Calculated properties

Within r2SCAN meta-GGA, La3Pt4Si4 (space group Immm) is found to have an interband contribution to ε2 at 0.5 eV of 68, an interband contribution to ε2 at 0.75 eV of 40, an interband contribution to ε2 at 1 eV of 24, an interband contribution to ε2 at 1.25 eV of 20, an interband contribution to ε2 at 1.5 eV of 15 and an interband contribution to ε2 at 2 eV of 10.

Within r2SCAN meta-GGA, La3Ru4Ga4 (space group I-43m) is found to have an interband contribution to ε2 at 3 eV of 17 and an interband contribution to ε2 at 5 eV of 7.9.

Hf4Ir7Si6 (space group Im-3m) was studied in r2SCAN meta-GGA, where its interband contribution to ε2 at 3 eV equals 21 and its interband contribution to ε2 at 5 eV equals 16.

Within r2SCAN meta-GGA, NiAl6Si2 (space group P-62m) is found to have an interband contribution to ε2 at 3 eV of 28 and an interband contribution to ε2 at 5 eV of 5.5.

La2Cu4InAl3 (space group P-4m2) was studied in r2SCAN meta-GGA, where its interband contribution to ε2 at 0.5 eV equals 65, its interband contribution to ε2 at 0.75 eV equals 36, its interband contribution to ε2 at 1 eV equals 29, its interband contribution to ε2 at 1.25 eV equals 21, its interband contribution to ε2 at 1.5 eV equals 15 and its interband contribution to ε2 at 2 eV equals 14.

LaRhTe (space group P3m1) was studied in r2SCAN meta-GGA, where its interband contribution to ε2 at 0.5 eV equals 4.1, its interband contribution to ε2 at 0.75 eV equals 3.2, its interband contribution to ε2 at 1 eV equals 5.5, its interband contribution to ε2 at 1.25 eV equals 19, its interband contribution to ε2 at 1.5 eV equals 24 and its interband contribution to ε2 at 2 eV equals 14.

SrPd6Pt6 (space group Immm) was studied in r2SCAN meta-GGA, where its interband contribution to ε2 at 3 eV equals 12 and its interband contribution to ε2 at 5 eV equals 5.8.

Within r²SCAN+rVV10, Au2Bi2Sb (space group R-3m) is found to have an interband contribution to ε2 at 3 eV of 4.5 and an interband contribution to ε2 at 5 eV of 2.6.